First-principles data

crystal	space group	functional	remark	magnetic moment [μB/formula unit]
NaMnNO4	Pnma	DFT (r2SCAN)	-	0.00
MnAg2	P4/nmm	DFT-PBEsol	not the ground state	3.33